Simulation summary

Within DFT (r2SCAN), Ga4Cu5Ba2 (Fmmm) is found to have a Ba 5d contribution to N(EF) in states per eV per Ba atom of 0.57, a Cu 3d contribution to N(EF) in states per eV per Cu atom of 0.094, a Ga 4s contribution to N(EF) in states per eV per Ga atom of 0.050 and a Ga 4p contribution to N(EF) in states per eV per Ga atom of 0.53.
V2TiAg2Se6 (C2/m) was studied in DFT (r2SCAN), where its Ag 4d contribution to N(EF) in states per eV per Ag atom equals 0.024, its Ti 3d contribution to N(EF) in states per eV per Ti atom equals 0.052, its V 3d contribution to N(EF) in states per eV per V atom equals 0.63 and its Se 4p contribution to N(EF) in states per eV per Se atom equals 0.12.
Within DFT (r2SCAN), Al3CoZr3Ge2 (P-62m) is found to have a Zr 4d contribution to N(EF) in states per eV per Zr atom of 0.74, a Co 3d contribution to N(EF) in states per eV per Co atom of 0.49, an Al 3p contribution to N(EF) in states per eV per Al atom of 0.11, a Ge 4s contribution to N(EF) in states per eV per Ge atom of 0.006 and a Ge 4p contribution to N(EF) in states per eV per Ge atom of 0.058.
PtFe3Nb2 (P6_3/mmc) was studied in DFT (r2SCAN), where its Nb 4d contribution to N(EF) in states per eV per Nb atom equals 1.57, its Fe 3d contribution to N(EF) in states per eV per Fe atom equals 0.79 and its Pt 5d contribution to N(EF) in states per eV per Pt atom equals 0.51.
Ga2PtIrSr (P4/nmm) was studied in DFT (r2SCAN), where its Sr 4d contribution to N(EF) in states per eV per Sr atom equals 0.30, its Ir 5d contribution to N(EF) in states per eV per Ir atom equals 0.33, its Pt 5d contribution to N(EF) in states per eV per Pt atom equals 0.24, its Ga 4s contribution to N(EF) in states per eV per Ga atom equals 0.069 and its Ga 4p contribution to N(EF) in states per eV per Ga atom equals 0.38.
Within DFT (r2SCAN), Ni2Pt3Ge (Cmmm) is found to have a Ni 3d contribution to N(EF) in states per eV per Ni atom of 1.12, a Pt 5d contribution to N(EF) in states per eV per Pt atom of 0.42, a Ge 4s contribution to N(EF) in states per eV per Ge atom of 0.086 and a Ge 4p contribution to N(EF) in states per eV per Ge atom of 0.18.
Within DFT (r2SCAN), SnAuAg14 (Amm2) is found to have an Ag 4d contribution to N(EF) in states per eV per Ag atom of 0.045, an Au 5d contribution to N(EF) in states per eV per Au atom of 0.085, a Sn 5s contribution to N(EF) in states per eV per Sn atom of 0.10 and a Sn 5p contribution to N(EF) in states per eV per Sn atom of 0.61.
Within DFT (r2SCAN), Al5Cu7Ti (Imm2) is found to have a Ti 3d contribution to N(EF) in states per eV per Ti atom of 1.47, a Cu 3d contribution to N(EF) in states per eV per Cu atom of 0.090 and an Al 3p contribution to N(EF) in states per eV per Al atom of 0.23.
Within DFT (r2SCAN), AuPdZrSc (Pmm2) is found to have a Sc 3d contribution to N(EF) in states per eV per Sc atom of 0.77, a Zr 4d contribution to N(EF) in states per eV per Zr atom of 1.10, a Pd 4d contribution to N(EF) in states per eV per Pd atom of 0.21 and an Au 5d contribution to N(EF) in states per eV per Au atom of 0.10.
Within r2SCAN+rVV10, IrLiKBr6 (P-31c) is found to have an Ir 5d contribution to N(EF) in states per eV per Ir atom of 1.65 and a Br 4p contribution to N(EF) in states per eV per Br atom of 0.26.
HfNi2P2 (P-3m1) was studied in DFT (r2SCAN), where its Hf 5d contribution to N(EF) in states per eV per Hf atom equals 0.47, its Ni 3d contribution to N(EF) in states per eV per Ni atom equals 0.62 and its P 3p contribution to N(EF) in states per eV per P atom equals 0.32.
Ga3ZnTi12 (P4/mmm) was studied in DFT (r2SCAN), where its Ti 3d contribution to N(EF) in states per eV per Ti atom equals 1.03, its Zn 3d contribution to N(EF) in states per eV per Zn atom equals 0.017, its Ga 4s contribution to N(EF) in states per eV per Ga atom equals 0.012 and its Ga 4p contribution to N(EF) in states per eV per Ga atom equals 0.17.